Computed values

[DFT-HSE06] wurtzite ZnO [P63mc]: cell volume V (Z = 2) = 47.77 Å³
[DFT-r2SCAN] Pt [R-3m]: volume of the unit cell (hexagonal axes, 9 atoms) = 138.3 Å³